Simulation summary

## CsHgSb (P63/mmc, #194)
r²SCAN results
total magnetization per formula unit: 0.00 μ_B

## CsBi6Hf15N12 (P-31m, #162)
GGA-PBEsol results
total magnetization per formula unit: 0.00 μ_B

## K2SnSe3 (P-1, #2)
HSE06 results
total magnetization per formula unit: 0.00 μ_B

## MnPd2O6 (P-31m)
GGA-PBEsol results
total magnetization per formula unit: 3.00 μ_B

## Sc2Fe5GeB2 (P4/mbm, #127)
r²SCAN results
total magnetization per formula unit: 7.41 μ_B

## Sr5Y2O8 (Cmcm)
r2SCAN+rVV10 results
total magnetization per formula unit: 0.00 μ_B

## K12OS5 (P-62m, #189)
r2SCAN+rVV10 results
total magnetization per formula unit: 0.00 μ_B

## Mn3Au11 (C2/m, #12)
GGA-PBEsol results
remark: other calculations of this phase find no net moment
total magnetization per formula unit: 12.46 μ_B

## K2CuMnF6 (Cmmm)
r2SCAN+U results
total magnetization per formula unit: 0.00 μ_B

## orthorhombic barium metaniobate (C2221, #20)
r²SCAN results
total magnetization per formula unit: 0.00 μ_B

## Li4MgHf15N20 (P4/m, #83)
r²SCAN results
total magnetization per formula unit: 0.00 μ_B

## Cs2SbI5 (P4/mmm, #123)
r²SCAN results
total magnetization per formula unit: 0.00 μ_B

## NaMn2SnS6 (C2/m)
r²SCAN results
remark: the magnetic order is undecided
total magnetization per formula unit: 0.00 μ_B

## Ba9Y2Si6O24 (R-3)
r²SCAN results
total magnetization per formula unit: 0.00 μ_B

## manganese(II) selenide (MnSe) (P63/mmc, #194)
SCAN results
remark: not the ground state; doubtful: it relaxed to a cell whose proportions differ from the given one's by over 8%
total magnetization per formula unit: 5.00 μ_B

## UPS (I4/mmm)
HSE06 results
total magnetization per formula unit: 2.02 μ_B

## ZnCoF6 (R-3, #148)
r2SCAN+U results
total magnetization per formula unit: 0.00 μ_B

## SmCu4Al8 (I4/mmm)
r²SCAN results
remark: 4f moments left out
total magnetization per formula unit: 0.00 μ_B

## TiNi2B2C (I4/mmm, #139)
r²SCAN results
total magnetization per formula unit: 0.57 μ_B

## LiTl2In3F12 (R-3m)
r²SCAN results
total magnetization per formula unit: 0.00 μ_B

## AgCdF4 (I4/mcm, #140)
r²SCAN results
total magnetization per formula unit: 0.00 μ_B

## InNi7O12 (Im-3)
r²SCAN results
remark: another spin order may be lower
total magnetization per formula unit: 6.53 μ_B

## Lu3FeO6 (Cmc21, #36)
GGA-PBEsol results
remark: another spin order may be lower
total magnetization per formula unit: 5.0 μ_B

## ScMgIn (P63/mmc, #194)
r²SCAN results
total magnetization per formula unit: 0.10 μ_B

## Ru2VGe (Fm-3m, #225)
rev-vdW-DF2 results
total magnetization per formula unit: 0.99 μ_B

## MgCd2ZnTe4 (I-4, #82)
HSE06+D3 results
total magnetization per formula unit: 0.00 μ_B

## CrNi2Cu (P4/mmm, #123)
r²SCAN results
total magnetization per formula unit: 0.00 μ_B

## FeAu2Ga (Fm-3m, #225)
LDA results
remark: not the ground state
total magnetization per formula unit: 2.90 μ_B

## HfZrN (R3m)
GGA-PBE results
total magnetization per formula unit: 0.00 μ_B

## V7Ga (Pm-3, #200)
GGA-PBE results
total magnetization per formula unit: 0.00 μ_B

## Sr3Cu3Mn2O4S3 (P2, #3)
r²SCAN results
total magnetization per formula unit: 0.00 μ_B

## Ni8Cr2O11 (P-1, #2)
r2SCAN+U results
total magnetization per formula unit: 0.00 μ_B